With r2SCAN, we obtain for Ag$_{2}$LaPd$_{5}$ [I4/mmm] a cell volume V of 277.1 Å³ and a number of atoms in the cell of 16.
With r2SCAN+rVV10, we obtain for K$_{3}$Pu$_{3}$SbSe$_{8}$ [R$\bar{3}$m] a cell volume (hexagonal axes, Z = 3) of 1402 Å³.
With PBEsol, we obtain for AsGa$_{2}$In$_{2}$NP$_{2}$ [Pmm2] a volume of the unit cell of 164.3 Å³, a number of formula units Z of 1 and a volume per atom of 20.54 Å³.
Calculations on AlO$_{4}$V [C222$_{1}$] with r2SCAN yield a unit cell volume of 488.2 Å³ and a number of formula units Z of 4.
Calculations on RuSiTi [Pnma] with PBEsol yield a conventional cell volume of 170.0 Å³ and a number of atoms in the cell of 12.
Calculations on Al$_{5}$Cu$_{3}$Ir$_{2}$ [C2/m] with r2SCAN yield a unit cell volume of 285.5 Å³ and a number of atoms in the cell of 20.
Calculations on C$_{5}$Hf$_{2}$Sc$_{4}$ [P2/m] with r2SCAN yield a cell volume V (11 atoms) of 154.0 Å³.
With r2SCAN+U, we obtain for IrO$_{24}$VZr$_{10}$ [P1] a unit-cell volume of 418.0 Å³ and a number of formula units Z of 1.
Calculations on Ge$_{2}$Ni$_{2}$TiZr [P$\bar{4}$m2] with LDA yield a unit cell volume of 91.35 Å³, a number of formula units Z of 1 and a volume per atom of 15.22 Å³.
Calculations on N$_{2}$RbTa [Fd$\bar{3}$m] with r2SCAN yield a cell volume of 693.1 Å³, a number of atoms in the cell of 32 and a volume per atom of 21.66 Å³.
With PBE, we obtain for α-Ga a cell volume (8 atoms) of 164.3 Å³ and a volume per atom of 20.53 Å³.
With r2SCAN, we obtain for Ca2Ni2Si [Fdd2] a unit cell volume (Z = 8) of 743.6 Å³ and a volume per atom of 18.59 Å³.
Calculations on Ir$_{4}$Te$_{9}$Zn$_{3}$ [R3] with r2SCAN yield a volume of the conventional unit cell (hexagonal axes, Z = 3) of 1191 Å³.
With HSE06, we obtain for PbTe [P6$_{3}$/mmc] a unit cell volume (Z = 2) of 140.7 Å³.
With PBEsol, we obtain for Cu [Fm-3m] a cell volume (4 atoms) of 45.30 Å³ and a volume per atom of 11.32 Å³.
Calculations on CaN$_{6}$ [Fddd] with HSE06 yield a cell volume V (56 atoms) of 753.4 Å³.
Calculations on Mg3B2I12 [P-3] with r2SCAN yield a cell volume V (17 atoms) of 676.1 Å³ and a volume per atom of 39.77 Å³.
With PBE+D3, we obtain for Br$_{3}$P [Pnma] a unit cell volume of 517.3 Å³ and a number of formula units Z of 4.
Calculations on AlGaInP$_{3}$ [P3m1] with r2SCAN+D3(BJ)-ATM yield a unit cell volume of 131.3 Å³ and a number of formula units Z of 1.
Calculations on SrSiO3 [P212121] with rigid-ion Morse (force field) yield a cell volume (Z = 4) of 298.1 Å³.
With r2SCAN+U, we obtain for Cu$_{2}$MoO$_{4}$ [Fddd] a conventional cell volume of 909.4 Å³, a number of formula units Z of 8 and a volume per atom of 16.24 Å³.
With PBE, we obtain for HgMgO$_{2}$ [P3m1] a unit cell volume of 59.96 Å³ and a number of formula units Z of 1.
Calculations on PtPdSb4 [Imma] with PBEsol yield a unit cell volume (48 atoms) of 1120 Å³.
Calculations on BiF$_{3}$ [Cmcm] with PBEsol+D3(BJ) yield a unit cell volume of 210.5 Å³ and a number of atoms in the cell of 16.